First-principles data

crystal; space group; method; result
La2CuZn7; P-4m2; r²SCAN; "interband ε2 (3 eV) 6.3; interband ε2 (5 eV) 7.4"
Sn2AuNiBa; No. 129; r²SCAN; "interband ε2 (3 eV) 8.5; interband ε2 (5 eV) 6.6"
Co3MnN4; I-42m; r²SCAN; "interband ε2 (0.5 eV) 90; interband ε2 (0.75 eV) 68; interband ε2 (1 eV) 47; interband ε2 (1.25 eV) 33; interband ε2 (1.5 eV) 27; interband ε2 (2 eV) 22"
Zn3CuSr2; No. 69; r²SCAN; "interband ε2 (0.5 eV) 59; interband ε2 (0.75 eV) 21; interband ε2 (1 eV) 11; interband ε2 (1.25 eV) 17; interband ε2 (1.5 eV) 18; interband ε2 (2 eV) 6.6"
LaNiZnN; P4/nmm; r²SCAN; "interband ε2 (0.5 eV) 19; interband ε2 (0.75 eV) 12; interband ε2 (1 eV) 15; interband ε2 (1.25 eV) 18; interband ε2 (1.5 eV) 19; interband ε2 (2 eV) 17"
Ga5Ag; No. 65; r²SCAN; "interband ε2 (3 eV) 6.5; interband ε2 (5 eV) 1.8"
InPdRh2Sc4; No. 166; r²SCAN; "interband ε2 (3 eV) 10; interband ε2 (5 eV) 11"
Ag2PdMg; No. 123; r²SCAN; "interband ε2 (0.5 eV) 48; interband ε2 (0.75 eV) 42; interband ε2 (1 eV) 31; interband ε2 (1.25 eV) 24; interband ε2 (1.5 eV) 21; interband ε2 (2 eV) 7.5"
Mg2NiRhGe2; Ibam; r²SCAN; "interband ε2 (0.5 eV) 64; interband ε2 (0.75 eV) 34; interband ε2 (1 eV) 25; interband ε2 (1.25 eV) 17; interband ε2 (1.5 eV) 14; interband ε2 (2 eV) 13"
Ga2In3Mg2; No. 2; r²SCAN; "interband ε2 (0.5 eV) 106; interband ε2 (0.75 eV) 82; interband ε2 (1 eV) 69; interband ε2 (1.25 eV) 58; interband ε2 (1.5 eV) 50; interband ε2 (2 eV) 31"
Au5PtSc6; No. 71; r²SCAN; "interband ε2 (0.5 eV) 67; interband ε2 (0.75 eV) 24; interband ε2 (1 eV) 11; interband ε2 (1.25 eV) 6.4; interband ε2 (1.5 eV) 5.6; interband ε2 (2 eV) 4.9"
Al5Pd4La2; No. 69; r²SCAN; "interband ε2 (0.5 eV) 62; interband ε2 (0.75 eV) 55; interband ε2 (1 eV) 35; interband ε2 (1.25 eV) 22; interband ε2 (1.5 eV) 16; interband ε2 (2 eV) 16"
Ag3PtSr4; No. 25; r²SCAN; "interband ε2 (0.5 eV) 29; interband ε2 (0.75 eV) 22; interband ε2 (1 eV) 18; interband ε2 (1.25 eV) 15; interband ε2 (1.5 eV) 14; interband ε2 (2 eV) 11"
Ag2Cs3Br7; No. 139; r²SCAN+rVV10; "interband ε2 (3 eV) 0.05; interband ε2 (5 eV) 0.67"
IrHfBa2O6; No. 225; r²SCAN; "interband ε2 (0.5 eV) 0.93; interband ε2 (0.75 eV) 0.21; interband ε2 (1 eV) 0.07; interband ε2 (1.25 eV) 0.02; interband ε2 (1.5 eV) 0.00; interband ε2 (2 eV) 0.01"
MgSi; Cmcm; r²SCAN; "interband ε2 (3 eV) 26; interband ε2 (5 eV) 7.1"
Pd4La3Si2; No. 12; r²SCAN; "interband ε2 (0.5 eV) 62; interband ε2 (0.75 eV) 35; interband ε2 (1 eV) 28; interband ε2 (1.25 eV) 24; interband ε2 (1.5 eV) 18; interband ε2 (2 eV) 14"
PdZn2In; P63/mmc; r²SCAN; "interband ε2 (0.5 eV) 21; interband ε2 (0.75 eV) 11; interband ε2 (1 eV) 9.1; interband ε2 (1.25 eV) 17; interband ε2 (1.5 eV) 17; interband ε2 (2 eV) 28"
RhNbSb; No. 216; r²SCAN; "interband ε2 (0.5 eV) 34; interband ε2 (0.75 eV) 21; interband ε2 (1 eV) 9.5; interband ε2 (1.25 eV) 9.1; interband ε2 (1.5 eV) 6.1; interband ε2 (2 eV) 5.6"
RhW4V5; No. 123; r²SCAN; "interband ε2 (0.5 eV) 132; interband ε2 (0.75 eV) 81; interband ε2 (1 eV) 61; interband ε2 (1.25 eV) 46; interband ε2 (1.5 eV) 36; interband ε2 (2 eV) 23"
AuIrBa2Ge; No. 129; r²SCAN; "interband ε2 (0.5 eV) 49; interband ε2 (0.75 eV) 34; interband ε2 (1 eV) 20; interband ε2 (1.25 eV) 16; interband ε2 (1.5 eV) 13; interband ε2 (2 eV) 10"
Au9Pt3Sr; No. 12; r²SCAN; "interband ε2 (0.5 eV) 47; interband ε2 (0.75 eV) 40; interband ε2 (1 eV) 36; interband ε2 (1.25 eV) 31; interband ε2 (1.5 eV) 25; interband ε2 (2 eV) 18"
Ba3Sn9Bi2; Immm; r²SCAN; "interband ε2 (3 eV) 14; interband ε2 (5 eV) 4.6"
GaInV6; No. 200; r²SCAN; "interband ε2 (0.5 eV) 69; interband ε2 (0.75 eV) 47; interband ε2 (1 eV) 39; interband ε2 (1.25 eV) 34; interband ε2 (1.5 eV) 27; interband ε2 (2 eV) 25"